DFT results

α-Sr2VO4 in I4/mmm | PET-OMat-S (machine-learned potential) | cell volume V 193.9 Å³ | number of formula units Z 2
B2NP in R3m | DFT-PBE | cell volume V (hexagonal axes) 107.6 Å³ | number of formula units Z 3
W2Nb5 in I4/mmm | PET-OMat-S (machine-learned potential) | cell volume V 246.4 Å³ | number of formula units Z 2
BiH3 in Ama2 | HSE06+D3(BJ) | unit cell volume (Z = 4) 266.5 Å³
rock-salt ZrN | DFT-PBEsol | unit-cell volume 94.29 Å³ | number of formula units Z 4
Ga2Ru in P4/mmm | DFT (r2SCAN) | cell volume (3 atoms) 50.13 Å³ | volume per atom 16.71 Å³
Ga2CuRh in I-4m2 | DFT (r2SCAN) | volume of the unit cell 107.5 Å³ | number of atoms in the cell 8 | volume per atom 13.44 Å³
TiSiTaC3 in C222 | DFT-PBE | volume of the conventional unit cell 304.3 Å³ | number of atoms in the cell 24 | volume per atom 12.68 Å³
CdAg2I4 in P-42m | hybrid DFT (HSE06) | conventional cell volume 277.2 Å³ | number of atoms in the cell 7
UNi4Sn in F-43m | optB88-vdW (remark: doubtful) | cell volume V (Z = 4) 349.4 Å³
Ti2O3(OH)2·2H2O in P-1 | DFT (r2SCAN) | volume of the conventional unit cell 267.3 Å³ | number of formula units Z 2
CoLiK2H6 in P-3m1 | r2SCAN+rVV10 | unit cell volume (10 atoms) 123.4 Å³ | volume per atom 12.34 Å³
InSr3P3 in Pnma | r2SCAN+rVV10 | cell volume V 766.4 Å³ | number of formula units Z 4
BiGd4SbS4 in P4/mmm | DFT-PBEsol | unit-cell volume (10 atoms) 263.9 Å³
ZrAu7 in Fm-3m | DFT (LDA) | volume of the conventional unit cell 555.0 Å³ | number of formula units Z 4 | volume per atom 17.34 Å³
3R-NbS2 in R3m | optB88-vdW | cell volume V (hexagonal axes) 178.7 Å³ | number of atoms in the cell 9
zabuyelite (Li2CO3) in C2/c | DFT-PBEsol | unit cell volume 233.1 Å³ | number of formula units Z 4
TaRu in R-3m | PET-OMAD-S (machine-learned potential) | unit-cell volume (hexagonal axes) 94.59 Å³ | number of atoms in the cell 6
In11Ba3 in Immm | DFT (r2SCAN) | unit cell volume (Z = 2) 842.8 Å³ | volume per atom 30.10 Å³
NiNbTi2 in P4/mmm | DFT-PBEsol | unit cell volume (4 atoms) 59.63 Å³ | volume per atom 14.91 Å³
AuNa2K3O2Te in P-4m2 | r2SCAN+D3(BJ)-ATM | unit cell volume (Z = 1) 236.4 Å³ | volume per atom 26.27 Å³
Al2YN3 in Cmcm | DFT-PBE | conventional cell volume (Z = 4) 264.7 Å³
CaCs2Te2 in Ibam | optB88-vdW | volume of the conventional unit cell 1000 Å³ | number of atoms in the cell 20
MoW3Si8 in Cmmm | PET-MAD-S 1.6 (machine-learned potential) | unit-cell volume 319.5 Å³ | number of formula units Z 2
SrGaTlS4 in P4/nbm | rMS-RPBEl | unit-cell volume 368.1 Å³ | number of formula units Z 2
Fe3MgB2 in P6422 | DFT-PBE | unit cell volume (Z = 3) 186.3 Å³
full-Heusler SnPd2Mn | r2SCAN+rVV10 | volume of the conventional unit cell 257.5 Å³ | number of atoms in the cell 16 | volume per atom 16.09 Å³
MoVN in Imma | DFT (r2SCAN) | unit cell volume 134.0 Å³ | number of formula units Z 4 | volume per atom 11.17 Å³
Na4KCl5 in R-3m | DFT (r2SCAN) | unit cell volume (hexagonal axes) 710.7 Å³ | number of formula units Z 3
Rh3LuB2 in P6/mmm | DFT-PBE | unit-cell volume 78.53 Å³ | number of formula units Z 1
Ni2Ga3 in P-3m1 | DFT (r2SCAN) | volume of the unit cell (Z = 1) 67.91 Å³
BaTl4I6 in P4/mmm | r2SCAN+rVV10 | unit-cell volume 434.8 Å³ | number of formula units Z 1